## TlCu$_4$S$_3$ (space group P4/mmm)
r2SCAN meta-GGA results
cell volume V (8 atoms): 139.9 Å³

## BiTeI (space group P6$_3$mc)
r2SCAN+rVV10 results
conventional cell volume: 230.9 Å³
number of atoms in the cell: 6

## TiNi$_2$Al$_5$ (space group P2/m)
r2SCAN+rVV10 results
volume of the unit cell (Z = 1): 111.4 Å³

## Ag$_2$SnH$_6$ (space group P$\bar{3}$m1)
OFR2 results
unit cell volume (9 atoms): 118.0 Å³

## rhombohedral Bi2Te3 (space group R-3m)
PBE+D3 results
unit cell volume (hexagonal axes): 505.7 Å³
number of formula units Z: 3

## Ag3SbS4 (space group Pmn21)
r2SCAN meta-GGA results
volume of the unit cell (Z = 2): 387.7 Å³
volume per atom: 24.23 Å³

## RbAcAu2Sb2 (space group P-3m1)
r2SCAN+rVV10 results
unit cell volume (6 atoms): 185.9 Å³

## Co$_2$In$_3$ (space group C2/m)
r2SCAN meta-GGA results
conventional cell volume: 183.2 Å³
number of atoms in the cell: 10
volume per atom: 18.32 Å³

## Zr2TiNbN4 (space group I4/mmm)
r2SCAN meta-GGA results
volume of the unit cell: 178.6 Å³
number of formula units Z: 2

## Ta$_4$Ru$_3$ (space group P6/mmm)
r2SCAN meta-GGA results
unit cell volume: 114.0 Å³
number of formula units Z: 1

## SnGeAs$_2$ (space group I$\bar{4}$2d)
DFT-LDA results
cell volume V: 371.8 Å³
number of formula units Z: 4

## Pb$_7$SnTe$_8$ (space group Fm$\bar{3}$m)
DFT-LDA results
unit cell volume: 2041 Å³
number of atoms in the cell: 64
volume per atom: 31.90 Å³

## Pr2Co3CuB4 (space group C222)
DFT (PBEsol) results
volume of the unit cell: 242.8 Å³
number of formula units Z: 2

## CsAu$_3$O$_2$ (space group P$\bar{3}$m1)
PET-MAD-S 1.6 (machine-learned potential) results
remark: doubtful: it relaxed to a cell whose proportions differ from the given one's by over 8%
volume of the conventional unit cell (6 atoms): 150.3 Å³

## Y$_2$NBrF (space group P$\bar{3}$m1)
rev-vdW-DF2 results
cell volume V: 180.6 Å³
number of formula units Z: 2
volume per atom: 18.06 Å³

## (NH2S2Cl)2(S2Cl2)(Cl2)2 (space group C2)
r2SCAN+D4 results
cell volume V: 874.8 Å³
number of atoms in the cell: 40

## MoO$_2$ (space group I4$_1$/amd)
r2SCAN meta-GGA results
unit-cell volume: 128.4 Å³
number of atoms in the cell: 12
volume per atom: 10.70 Å³

## Ba$_3$P$_2$O$_2$S$_6$ (space group P$\bar{3}$m1)
DFT (PBEsol) results
volume of the conventional unit cell (13 atoms): 306.1 Å³

## wurtzite SiGe (space group P63mc)
DFT (PBE) results
unit cell volume: 87.68 Å³
number of formula units Z: 2

## Rh2VSn (space group I4/mmm)
r2SCAN meta-GGA results
volume of the unit cell (Z = 2): 121.8 Å³

## Ca$_2$HFCl$_2$ (space group P$\bar{4}$m2)
SevenNet-l3i5+D3(BJ) (machine-learned potential) results
unit cell volume: 100.5 Å³
number of formula units Z: 1

## AlP (space group P-3m1)
r2SCAN+rVV10 results
unit cell volume (Z = 2): 84.56 Å³
volume per atom: 21.14 Å³

## MgHfO$_3$ (space group R3c)
r2SCAN meta-GGA results
conventional cell volume (hexagonal axes): 340.8 Å³
number of atoms in the cell: 30

## perovskite RbCoF$_3$
DFT (PBE) results
cell volume V (5 atoms): 72.75 Å³

## Nb2ZnGa5 (space group Cmmm)
HSE06 hybrid DFT results
unit-cell volume: 250.4 Å³
number of atoms in the cell: 16

## CaRh$_2$Ge$_2$ (space group I4/mmm)
DFT-LDA results
volume of the unit cell: 171.4 Å³
number of formula units Z: 2

## CaLaSn6 (space group P4/mmm)
r2SCAN meta-GGA results
volume of the conventional unit cell (Z = 1): 217.0 Å³

## rutile RuO$_2$
r2SCAN meta-GGA results
cell volume: 62.35 Å³
number of formula units Z: 2
volume per atom: 10.39 Å³

## ordered Mg$_{0.5}$Zn$_{0.5}$O (space group R$\bar{3}$m)
r2SCAN meta-GGA results
cell volume V (hexagonal axes): 114.0 Å³
number of atoms in the cell: 12

## Ni$_2$Si$_3$ (space group P6$_3$/mmc)
r2SCAN meta-GGA results
unit cell volume: 128.3 Å³
number of atoms in the cell: 10

## SnS$_2$ (space group P2$_1$)
WC results
volume of the conventional unit cell: 325.0 Å³
number of atoms in the cell: 12
volume per atom: 27.09 Å³

## Dy$_4$Be$_3$Al$_3$As$_9$ (space group P$\bar{3}$m1)
r2SCAN meta-GGA results
conventional cell volume (38 atoms): 831.4 Å³